Q: What does MACE-MPA-0 (machine-learned potential) give for Sn2HfGeO8 (Cmm2, orthorhombic) (remark: without LO-TO splitting)?
A: The maximum zone-center phonon frequency (no LO-TO splitting) is 750 cm⁻¹.

Task: estimate the PBEsol result for AlMgSc3 (Cmcm, orthorhombic).
Answer: bulk elastic modulus 65 GPa

Task: estimate the SCAN result for MgCa2Te3 (P-3m1, trigonal).
Answer: calculated E_g (direct) 2.913 eV

Q: What does r2SCAN+rVV10 give for AlAuTe2 (P-1, triclinic)?
A: The hole eff. mass (18° from [01−1]) is 0.54 m_e, the hole eff. mass (26° from [10−1]) is 0.69 m_e and the hole eff. mass (18° from [111]) is 1.7 m_e.

Q: What does r2SCAN give for the 151Eu Mössbauer spectrum of EuPtSb (Pnma)?
A: The europium isomer shift referenced to EuF3 is -8.5 mm/s.

Q: What does LAK give for SnNbTe2SSe (Pm, monoclinic) (remark: doubtful: it includes the strain energy of another functional's geometry)?
A: The mixing energy relative to NbSnS3Se and NbSnTe3Se in the Pm structure is 3.381 meV/atom.

Task: estimate the vdW-DF-C09 result for Sn substituting for Cd in CdCN2 (R-3m) (1 in 8) (remark: doubtful: it includes the strain energy of another functional's geometry).
Answer: substitution energy 0.6 eV

Q: What does HSE06 give for ordered Cs0.25Na0.25K0.5I (P2/m, monoclinic)?
A: The lowest optical phonon frequency at Γ (imaginary shown as negative) is 19.02 cm⁻¹.

Q: What does r2SCAN give for In3NbTi6 (P2_1/m, monoclinic)?
A: The g(E_F) is 0.63 per eV per atom.

Task: estimate the r2SCAN+U result for CoLi2Fr2O4 (P-1, triclinic).
Answer: energy above the convex hull 10 meV/atom, density 6.15 g cm⁻³ and E_form (SOC) -1.565 eV atom⁻¹

Q: What does r2SCAN give for Bi6Rh7La4 (Im-3m, cubic)?
A: The intraband plasma frequency Ω_p is 2.5 eV, the Fermi velocity v_F (rms) is 0.31 ×10⁶ m/s, the electronic density of states N(E_F) for both spin directions is 0.57 per eV per atom, the λ_ep is 0.53, the λ_tr is 0.54 and the energy below which phonons contribute 50% of the transport coupling constant λ_tr is 8.4 meV.

Task: estimate the r2SCAN result for the (010) surface of Mn2B (Fddd) (7.1 Å film) (remark: doubtful: the cells may be in different spin or electronic states, so their differences needn't come from the stated change).
Answer: WF 4.4 eV

Task: estimate the r2SCAN result for GaMg2LaO5 (P-1, triclinic).
Answer: density 5.29 g cm⁻³, energy relative to the most stable decomposition products 48 meV/atom and cohesive energy E_c 5.63 eV atom⁻¹

Task: estimate the r2SCAN+D3(BJ)-ATM result for ordered AgIn0.5Ga0.5Se2 (I-42m, tetragonal).
Answer: formation enthalpy -0.5 eV atom⁻¹

Q: What does SevenNet-l3i5 (machine-learned potential) give for Ga4B4P5TeSb2 (P1, triclinic) (intermediate pair configuration)?
A: The defect pairing energy (negative when pairing is favourable) is 0.418 eV.

Q: What does r2SCAN give for V2SrO6 (C2/c, monoclinic)?
A: The single-crystal elastic constant C11 is 50.3 GPa, the single-crystal elastic constant C12 is 33.4 GPa, the single-crystal elastic constant C13 is 16.5 GPa, the single-crystal elastic constant C22 is 38.3 GPa, the single-crystal elastic constant C23 is 8.5 GPa and the single-crystal elastic constant C33 is 68.9 GPa.

Task: estimate the r2SCAN+rVV10 with independent particles and HSE06's gap result for Al6(C3H8N6)F20·2H2O (P1, triclinic) (gap: HSE06, wavelength: 200, thickness: 500).
Answer: variation of the optical absorption onset with polarisation 0.14 eV, linear absorption coefficient at a wavelength of 200 nm 64.40 per μm, maximum theoretical power conversion efficiency (PCE) of a solar absorber layer 500 nm thick 0.0 %, ion-clamped dielectric constant within the independent-particle approximation (IPA) 2.27 and Abbe number (ν_d) 50.4

Task: estimate the r2SCAN result for YZnAl2 (Cmcm).
Answer: Y 4d orbital occupancy per atom 2.4, band center ε_4d − E_F of occupied Y states -2.30 eV, Zn 3d orbital occupancy per atom 9.9, band center ε_3d − E_F of occupied Zn states -8.01 eV, Al 3p orbital occupancy per atom 2.5 and band center ε_3p − E_F of occupied Al states -3.19 eV

Q: What does r2SCAN with HSE06 band edges give for a vacant H site (Va_H) in kieserite (MgSO4·H2O)?
A: The E_ZPL (electron capture, initial charge 0) is 5.87 eV, the E_em (radiative e⁻ capture, initial charge 0) is 4.47 eV and the luminescence band width at 300 K for capture of an electron by the defect with charge 0 is 0.94 eV.

Task: estimate the r2SCAN result for Rh3La (R-3m, rhombohedral).
Answer: intraband plasma frequency Ω_p 3.7 eV, Fermi velocity v_F (rms) 0.31 ×10⁶ m/s, electronic density of states N(E_F) for both spin directions 0.99 per eV per atom, λ_ep 1.12, λ_tr 1.18 and energy below which phonons contribute 50% of the transport coupling constant λ_tr 6.4 meV

Q: What does r2SCAN give for Mg23Th6 (Fm-3m, cubic)?
A: The Th phonon band center is 64 cm⁻¹ and the Mg phonon band center is 196 cm⁻¹.

Q: What does r2SCAN give for CoNi2Rb2S4 (Fmmm, orthorhombic)?
A: The energy above the convex hull is 24 meV/atom, the cohesive energy E_c is 3.88 eV atom⁻¹ and the density is 3.92 g cm⁻³.

Task: estimate the r2SCAN result for FeCa3N3 (P6_3/m, hexagonal).
Answer: F_vib(50 K) 56 meV/atom, F_vib(100 K) 55 meV/atom, F_vib(200 K) 45 meV/atom, F_vib(298 K) 26 meV/atom, F_vib(600 K) -68 meV/atom and F_vib(1000 K) -250 meV/atom

Q: What does r2SCAN give for AuPd4Mg (Cmmm, orthorhombic)?
A: The volume-normalized absorption cross section of a small nanosphere in water (400–700 nm) is 20 μm²/μm³ and the volume-normalized absorption cross section of a small nanosphere in water (700–1350 nm) is 4.4 μm²/μm³.